When FePtPd3Ni3 (P-4m2) is calculated with SevenNet-0 (machine-learned potential), the cell volume V (8 atoms) is 107.5 Å³.

When RhIr₂S₄ (Fd3̄m, no. 227) is calculated with r2SCAN meta-GGA, the cell volume V (56 atoms) is 963.2 Å³ and the volume per atom is 17.20 Å³.

When D019 lanthanum trialuminide is calculated with PET-MAD (a learned potential that was trained on r2SCAN), at its own relaxed structure and not DFT's, the cell volume V (8 atoms) is 179.8 Å³.

When RuCoNiSi₆ (Imm2, no. 44) is calculated with r2SCAN meta-GGA, the cell volume V is 241.1 Å³, the number of atoms in the cell is 18 and the volume per atom is 13.39 Å³.

We ran DFT (PBEsol) on Hf₂Co₂In (P4/mbm, no. 127) and found that its cell volume V (10 atoms) is 161.3 Å³ and its volume per atom is 16.13 Å³.

We ran r2SCAN+rVV10 on Hf₃S₅ (R3̄m, no. 166) and found that its cell volume V (hexagonal axes) is 496.8 Å³ and its number of atoms in the cell is 24.

We ran DFT (PBEsol) on InAlPAs (C2, no. 5) and found that its cell volume V is 384.3 Å³ and its number of formula units Z is 4.

We ran SevenNet-0 (machine-learned potential) on ScGaZnO₄ (R3m, no. 160) and found that its cell volume V (hexagonal axes, Z = 3) is 245.3 Å³.